- Mg₂Ir₃Sb (P3̄m1, #164): PBEsol arithmetic mean of the Voigt and Reuss shear moduli 58.62 GPa, polycrystalline Young's modulus (Hill) 158.8 GPa, C11 293.6 GPa, C12 133.8 GPa, C13 112.5 GPa, C33 336.7 GPa
- TaNb2P3 (Imm2): SevenNet-l3i5+D3(BJ) (machine-learned potential) arithmetic mean of the Voigt and Reuss shear moduli 105.1 GPa, polycrystalline Young's modulus (Hill) 267.7 GPa, Hill-averaged Poisson ratio 0.274, polycrystalline P-wave velocity 6.416 km s⁻¹, polycrystalline transverse sound velocity 3.583 km s⁻¹, elastic-constant Debye temperature T_D 475.9 K
- SrCaSn₄O₁₀ (P1, #1): rigid-ion Morse (force field) arithmetic mean of the Voigt and Reuss shear moduli 58.05 GPa, polycrystalline Young's modulus (Hill) 152.7 GPa, Hill-averaged Poisson ratio 0.315, polycrystalline P-wave velocity 6.041 km s⁻¹, polycrystalline transverse sound velocity 3.140 km s⁻¹, elastic-constant Debye temperature T_D 440.0 K
- Ba₂TlSbO₆ (I4/m, #87): SevenNet-0 (machine-learned potential) (remark: doubtful: the cell is unstable against strain in DFT) arithmetic mean of the Voigt and Reuss shear moduli 41.54 GPa, polycrystalline Young's modulus (Hill) 110.9 GPa, C11 181.4 GPa, C12 68.44 GPa, C13 85.16 GPa, C33 163.8 GPa
- CsGeSb (P63mc), on the lattice of CsSnSb: PBEsol arithmetic mean of the Voigt and Reuss shear moduli 11.06 GPa, polycrystalline Young's modulus (Hill) 26.18 GPa, C11 28.33 GPa, C12 6.94 GPa, C13 5.66 GPa, C33 30.88 GPa
- KGaPH (P3m1, #156): PET-MAD-S 1.6 (machine-learned potential) arithmetic mean of the Voigt and Reuss shear moduli 28.72 GPa, polycrystalline Young's modulus (Hill) 69.73 GPa, C11 109.0 GPa, C12 25.93 GPa, C13 20.48 GPa, C33 46.13 GPa
- BaPbHgO₂Cl₂ (Cm, #8), lattice parameters set to BaPbHgO₂Br₂ values: r2SCAN arithmetic mean of the Voigt and Reuss shear moduli 10.37 GPa, polycrystalline Young's modulus (Hill) 26.52 GPa, Hill-averaged Poisson ratio 0.278, polycrystalline P-wave velocity 2.355 km s⁻¹, polycrystalline transverse sound velocity 1.306 km s⁻¹
- barium platinate (BaPtO₃) (C2/m, #12): MACE-MPA-0+D3(BJ) (machine-learned potential) arithmetic mean of the Voigt and Reuss shear moduli 31.17 GPa, polycrystalline Young's modulus (Hill) 82.80 GPa, Hill-averaged Poisson ratio 0.328, polycrystalline P-wave velocity 3.874 km s⁻¹, polycrystalline transverse sound velocity 1.960 km s⁻¹, elastic-constant Debye temperature T_D 262.0 K
- Pt6Ga8Ge (R-3): PET-OMAD-S (machine-learned potential) arithmetic mean of the Voigt and Reuss shear moduli 40.20 GPa, polycrystalline Young's modulus (Hill) 110.1 GPa, C11 183.6 GPa, C12 106.7 GPa, C13 117.5 GPa, C33 225.9 GPa
- Sc₂V₂SiGe (I4mm, #107): PET-OMat-S (machine-learned potential) arithmetic mean of the Voigt and Reuss shear moduli 50.10 GPa, polycrystalline Young's modulus (Hill) 130.7 GPa, C11 137.9 GPa, C12 115.3 GPa, C13 70.43 GPa, C33 217.3 GPa
- SrMg2Ti2O7 (P1): rigid-ion Morse (force field) arithmetic mean of the Voigt and Reuss shear moduli 75.20 GPa, polycrystalline Young's modulus (Hill) 193.8 GPa, maximum phonon frequency at Γ (simulation cell) 852.3 cm-1, Hill-averaged Poisson ratio 0.288, polycrystalline P-wave velocity 7.772 km s⁻¹, polycrystalline transverse sound velocity 4.239 km s⁻¹
- YZn₃N₃ (P6₃/mmc, #194): SevenNet-0 (machine-learned potential) arithmetic mean of the Voigt and Reuss shear moduli 61.27 GPa, polycrystalline Young's modulus (Hill) 159.9 GPa, C11 234.2 GPa, C12 108.8 GPa, C13 89.30 GPa, C33 195.4 GPa
- Ti4Se3S (C2): r2SCAN arithmetic mean of the Voigt and Reuss shear moduli 89.73 GPa, polycrystalline Young's modulus (Hill) 218.7 GPa, Hill-averaged Poisson ratio 0.218, polycrystalline P-wave velocity 6.562 km s⁻¹, polycrystalline transverse sound velocity 3.939 km s⁻¹, elastic-constant Debye temperature T_D 509.3 K
- ScHf2In3 (Cmmm): PET-MAD-S 1.6 (machine-learned potential) arithmetic mean of the Voigt and Reuss shear moduli 36.99 GPa, polycrystalline Young's modulus (Hill) 95.65 GPa, Hill-averaged Poisson ratio 0.293, polycrystalline P-wave velocity 3.621 km s⁻¹, polycrystalline transverse sound velocity 1.960 km s⁻¹, elastic-constant Debye temperature T_D 234.4 K
- Ta₃Cu (Pm3̄n, #223): PET-OMAD-S (machine-learned potential) arithmetic mean of the Voigt and Reuss shear moduli 64.23 GPa, polycrystalline Young's modulus (Hill) 171.9 GPa, C11 331.0 GPa, C12 100.6 GPa, C44 42.52 GPa, Hill-averaged Poisson ratio 0.339
- SnPb₃Ge₄ (P3m1, #156): PET-MAD-S 1.6 (machine-learned potential) arithmetic mean of the Voigt and Reuss shear moduli 17.56 GPa, polycrystalline Young's modulus (Hill) 46.54 GPa, C11 66.19 GPa, C12 31.19 GPa, C13 32.72 GPa, C33 74.07 GPa